Computed values

When Li11AgZr4Nb4Te8O48 [P1] is calculated with r2SCANh, the unit-cell volume is 843.6 Å³, the number of atoms in the cell is 76 and the volume per atom is 11.10 Å³.
When vacancy-ordered double perovskite Cs2HfCl6 is calculated with DFT (PBE), the volume of the conventional unit cell (36 atoms) is 1242 Å³.
When TaNbAu [P4/nmm] is calculated with DFT (PBEsol), the conventional cell volume (Z = 2) is 104.0 Å³.
We ran HSE12s on InSi2 [R-3m] and found that its unit cell volume (hexagonal axes, 9 atoms) is 191.0 Å³.